First-principles data

crystal, symmetry, method, result
"Pm-3m MgAg(110) on R-3m KSmS2(10-14), fit 2", -, r²SCAN+rVV10, shortest interatomic distance across the interface 2.64 Å; interface dipole (ID) 1.34 eV
Ta2CrIr, P4/mmm, DFT (PBEsol), lowest ω_opt(Γ) (< 0 if imaginary) 109.3 cm-1
PbSi3CGe3, Pmm2, HSE06 hybrid DFT, ΔE_f 0.31 eV atom⁻¹
Sc4SnO2Se, P-6m2, HSE06 hybrid DFT, ΔE_f -1.98 eV atom⁻¹